Calculated properties

ΔSCF r²SCAN with transition dipole from the orbitals predicts that OV⁰ (3C-SiC host, strain in %: +0.5, +0.5, −2) has a radiative time constant τR of 32.6 ns.